Calculated properties

According to r²SCAN, Nb3C2As (space group P63/mmc) has a unit-cell volume (Z = 2) of 159.5 Å³ and a volume per atom of 13.29 Å³.
According to r²SCAN, CdIn2SiP4 (space group I-42m) has a unit-cell volume of 375.2 Å³ and a number of formula units Z of 2.
At the GGA-PBE level, ordered Sn0.5Ge0.25Si0.25O2 (space group Pmmm) shows a unit-cell volume of 130.0 Å³, a number of atoms in the cell of 12 and a volume per atom of 10.84 Å³.
According to HSE06, LaPd2SbAs (space group P4/nmm) has a unit-cell volume (10 atoms) of 211.0 Å³.
According to r²SCAN+rVV10, CaHgC4 (space group Fmmm) has a unit-cell volume of 678.2 Å³ and a number of atoms in the cell of 48.
At the PBEsol+D3(BJ) level, ordered In0.5Ga1.5O3 (space group Cm) shows a unit-cell volume of 227.6 Å³ and a number of atoms in the cell of 20.
At the TPSS level, Ti2PtNiGe2 (space group R3m) shows a unit-cell volume (hexagonal axes) of 293.0 Å³ and a number of atoms in the cell of 18.
At the PET-OMAD-S (machine-learned potential) level, Be2Cd3STe4 (space group R3m) shows a unit-cell volume (hexagonal axes, 30 atoms) of 822.7 Å³.
At the r²SCAN+D3(BJ) level, Sc3Ru2Si (space group P4/mmm) shows a unit-cell volume of 98.30 Å³ and a number of atoms in the cell of 6.
At the r²SCAN+rVV10 level, ScSb3Te6 (space group P-1) shows a unit-cell volume of 649.6 Å³, a number of atoms in the cell of 20 and a volume per atom of 32.48 Å³.
At the r²SCAN level, CuAl3 (space group I4/mmm) shows a unit-cell volume of 117.8 Å³ and a number of atoms in the cell of 8.
At the Vashishta (force field) level, SiO2 (silicon(IV) oxide) (space group Pna21) shows a unit-cell volume (12 atoms) of 169.1 Å³.
According to GGA-PBEsol, Hf5Zn (space group P-62m) has a unit-cell volume (Z = 1) of 121.8 Å³.
At the r²SCAN level, CaY2Ni9 (space group R-3m) shows a unit-cell volume (hexagonal axes, Z = 3) of 509.4 Å³.
According to r²SCAN+rVV10, HS (space group P63mc) has a unit-cell volume (4 atoms) of 52.85 Å³.
According to PET-OMAD-S (machine-learned potential), InAlP2 (space group Cm) has a unit-cell volume of 546.7 Å³ and a number of atoms in the cell of 24.